Computed values

* AuCrSnS3 (Cmcm): r2SCAN meta-GGA formation energy -0.59 eV/atom